DFT results

compound; symmetry; case; method; result; lab value
NiPS; P21/c, monoclinic; -; PBEsol+DMFT; Sommerfeld coefficient γ 5.181 mJ/(mol K²); -
YNi2P2; I4/mmm, tetragonal; -; DFT (r2SCAN); "E_above_hull 0.0 meV atom⁻¹; cohesive energy per atom 5.13 eV per atom; N(EF) 0.30 per eV per atom; bare Sommerfeld coefficient 3.55 mJ/(mol K²); crystal density 6.40 g/cm3"; -
Ca2Al3Ge; R-3m, rhombohedral; -; DFT (r2SCAN); "E_above_hull 53 meV atom⁻¹; cohesive energy per atom 3.55 eV per atom; N(EF) 0.38 per eV per atom; bare Sommerfeld coefficient 5.46 mJ/(mol K²); crystal density 3.13 g/cm3"; -
La4PNS2; P2/m, monoclinic; -; DFT (r2SCAN); "E_above_hull 66 meV atom⁻¹; cohesive energy per atom 5.76 eV per atom; N(EF) 0.34 per eV per atom; bare Sommerfeld coefficient 6.40 mJ/(mol K²); crystal density 5.65 g/cm3"; -
Mg2CuGa8; P4/mmm, tetragonal; -; DFT (r2SCAN); "E_above_hull 82 meV atom⁻¹; cohesive energy per atom 2.76 eV per atom; N(EF) 0.35 per eV per atom; bare Sommerfeld coefficient 9.0 mJ/(mol K²); crystal density 5.84 g/cm3"; -
Mg3Ir2P2; Cmcm; -; DFT (r2SCAN); "E_above_hull 42 meV atom⁻¹; cohesive energy per atom 4.39 eV per atom; N(EF) 0.26 per eV per atom; bare Sommerfeld coefficient 4.27 mJ/(mol K²); crystal density 7.56 g/cm3; ΔHf (incl. SOC) -0.649 eV per atom"; -
Hf5MoN6; P-62m, hexagonal; (10-10) facet, film thickness 4.6 Å; PBEsol+DMFT; Sommerfeld coefficient γ 20.48 mJ/(mol K²); -
Ca2La2RhPt2; C2/m, monoclinic; -; DFT (r2SCAN); "E_above_hull 90 meV atom⁻¹; cohesive energy per atom 4.98 eV per atom; N(EF) 0.60 per eV per atom; bare Sommerfeld coefficient 9.94 mJ/(mol K²); crystal density 7.25 g/cm3; ΔHf (incl. SOC) -0.826 eV per atom"; -
TiAlSe; P4/nmm; on the lattice of ZrAlSe; PBEsol+DMFT; Sommerfeld coefficient γ 5.853 mJ/(mol K²); -
Co3Pt; Pmm2, orthorhombic; -; DFT (r2SCAN); "E_above_hull 71 meV atom⁻¹; cohesive energy per atom 5.01 eV per atom; N(EF) 0.67 per eV per atom; bare Sommerfeld coefficient 6.28 mJ/(mol K²); crystal density 12.78 g/cm3; ΔHf (incl. SOC) -0.045 eV per atom"; -
Y2Pt3CuSn4; P-4m2, tetragonal; -; DFT (r2SCAN); "E_above_hull 98 meV atom⁻¹; cohesive energy per atom 4.97 eV per atom; N(EF) 0.38 per eV per atom; bare Sommerfeld coefficient 9.0 mJ/(mol K²); crystal density 10.1 g/cm3; ΔHf (incl. SOC) -0.726 eV per atom"; -
RuFeAl2; Fm-3m, cubic; -; PBEsol+DMFT; Sommerfeld coefficient γ 19.952 mJ/(mol K²); -
SrLaAgAu; Amm2, orthorhombic; -; DFT (r2SCAN); "E_above_hull 47 meV atom⁻¹; cohesive energy per atom 3.55 eV per atom; N(EF) 0.74 per eV per atom; bare Sommerfeld coefficient 7.00 mJ/(mol K²); crystal density 7.60 g/cm3; ΔHf (incl. SOC) -0.558 eV per atom"; -
Al2S2Te; I41md; -; DFT-PBEsol; "minimum optical phonon frequency ω_min at the Γ point (imaginary modes negative) 54.17 cm-1; mean linear expansion coefficient α at 300 K 8.938 ppm/°C; average Grüneisen parameter at 300 K 0.519; heat capacity Cp at 300 K 108.90 J/(mol K); entropy (298.15 K) 146.50 J/(mol K)"; -
Cu2TiS4; Imma; -; DFT (r2SCAN); "E_above_hull 46 meV atom⁻¹; cohesive energy per atom 4.23 eV per atom; N(EF) 0.18 per eV per atom; bare Sommerfeld coefficient 3.01 mJ/(mol K²); crystal density 4.05 g/cm3"; -
CuCN2; Cmcm; -; PBEsol+DMFT; Sommerfeld coefficient γ 3.044 mJ/(mol K²); -
Fe2Si (diiron silicide); Cmcm, orthorhombic; -; DFT (r2SCAN); "E_above_hull 70 meV atom⁻¹; cohesive energy per atom 4.83 eV per atom; N(EF) 0.68 per eV per atom; bare Sommerfeld coefficient 4.83 mJ/(mol K²); crystal density 6.79 g/cm3"; Fe2Si (phase not stated): density = 7 g/cm³
Sc2IrO6; P42/mnm; -; DFT (r2SCAN); "average atomic volume at 300 K 11.77 Å3/atom; crystal density (300 K) 5.93 g/cm3; bulk modulus without zero-point or thermal effects 194 GPa; bulk modulus B at 0 K 189 GPa; bulk modulus B at 300 K 188 GPa; constant-pressure heat capacity at 300 K 171.0 J/(mol K)"; -
CaB5O7F3; Cmc21; -; DFT (r2SCAN); "phonon entropy at 50 K 13 J/(mol K); phonon entropy at 100 K 50 J/(mol K); phonon entropy at 200 K 130 J/(mol K); phonon entropy at 298 K 205 J/(mol K); phonon entropy at 600 K 395 J/(mol K); phonon entropy at 1000 K 571 J/(mol K)"; -
Y2Ni4RuGa3; P-4m2, tetragonal; -; DFT (r2SCAN); "E_above_hull 49 meV atom⁻¹; cohesive energy per atom 4.66 eV per atom; N(EF) 0.59 per eV per atom; bare Sommerfeld coefficient 13.9 mJ/(mol K²); crystal density 7.62 g/cm3"; -
Gd2MnFe2; Immm; -; PBEsol+DMFT; Sommerfeld coefficient γ 23.780 mJ/(mol K²); -
BaCoNiP2; I-4m2, tetragonal; -; PBEsol+DMFT; Sommerfeld coefficient γ 12.645 mJ/(mol K²); -
Ti4CoCu; P4/mmm; -; PBEsol+DMFT; Sommerfeld coefficient γ 13.488 mJ/(mol K²); -
Sr2IrN; I-42d, tetragonal; -; r2SCAN+rVV10; "E_above_hull 35 meV atom⁻¹; cohesive energy per atom 4.66 eV per atom; N(EF) 0.51 per eV per atom; bare Sommerfeld coefficient 4.84 mJ/(mol K²); crystal density 5.98 g/cm3; ΔHf (incl. SOC) -0.576 eV per atom"; -
Au12In3Al; P4/mmm; -; DFT (r2SCAN); "E_above_hull 44 meV atom⁻¹; cohesive energy per atom 3.37 eV per atom; N(EF) 0.31 per eV per atom; bare Sommerfeld coefficient 11.7 mJ/(mol K²); crystal density 15.77 g/cm3; ΔHf (incl. SOC) -0.131 eV per atom"; -
WBe22; Fd-3m, cubic; -; DFT (r2SCAN); "E_above_hull 19 meV atom⁻¹; cohesive energy per atom 4.02 eV per atom; N(EF) 0.16 per eV per atom; bare Sommerfeld coefficient 8.5 mJ/(mol K²); crystal density 3.29 g/cm3; ΔHf (incl. SOC) -0.038 eV per atom"; density = 3.225 g/cm³ (X-ray density)
ScCo2RhC; P4/mmm, tetragonal; -; DFT (r2SCAN); "E_above_hull 150 meV atom⁻¹; cohesive energy per atom 5.59 eV per atom; N(EF) 0.19 per eV per atom; bare Sommerfeld coefficient 2.25 mJ/(mol K²); crystal density 7.65 g/cm3"; -
Au4GaBi5; C2/m, monoclinic; -; r2SCAN+rVV10; "E_above_hull 89 meV atom⁻¹; cohesive energy per atom 3.06 eV per atom; N(EF) 0.40 per eV per atom; bare Sommerfeld coefficient 9.4 mJ/(mol K²); crystal density 12.47 g/cm3; ΔHf (incl. SOC) 0.053 eV per atom"; -
Mn (manganese metal); P63/mmc, hexagonal; (0001) facet, film thickness 4.0 Å; PBEsol+DMFT; Sommerfeld coefficient γ 5.750 mJ/(mol K²); -
Sb3Te5; P-3m1, trigonal; -; PET-MAD, harmonic, at constant volume, on a structure that the potential relaxed and DFT didn't; constant-volume heat capacity CV at 298 K (MLIP, harmonic approximation) 196.0 J/(mol K); -
Sc3ZrIr4; R-3m, rhombohedral; -; DFT (r2SCAN); "E_above_hull 27 meV atom⁻¹; cohesive energy per atom 6.84 eV per atom; N(EF) 0.44 per eV per atom; bare Sommerfeld coefficient 8.32 mJ/(mol K²); crystal density 12.14 g/cm3; ΔHf (incl. SOC) -1.039 eV per atom"; -
WRu2Zn; Fm-3m, cubic; -; PBEsol+DMFT; Sommerfeld coefficient γ 1.396 mJ/(mol K²); -